First-principles data

Calculations on Pd3Pt2Au (#123) with DFT (r2SCAN) yield a mean spins with what they induce (Pt) of 0.50 μB.
With DFT (r2SCAN), we obtain for Nb2CrCo3 (#166) a mean spins with what they induce (Cr) of 0.92 μB and a mean spins with what they induce (Co) of 1.34 μB.
With DFT (r2SCAN), we obtain for K3Fe2Se4 (#62) a mean spins with what they induce (Fe) of 4.28 μB.
With r2SCAN+rVV10, we obtain for GdSeCl (Pmmn) a mean spins with what they induce (Gd) of 7 μB.
With r2SCAN+rVV10, we obtain for Cs2GdYTe4 (#164) a mean spins with what they induce (Gd) of 7 μB.
With r2SCAN+U, we obtain for Eu2Pd2In (C2/c) a mean spins with what they induce (Eu) of 7.14 μB.
Calculations on EuI3 (#63) with r2SCAN+U yield a mean spins with what they induce (Eu) of 6.26 μB.
Calculations on SrCaCu(PO4)2 (#2) with r2SCAN+U yield a mean spins with what they induce (Cu) of 1 μB.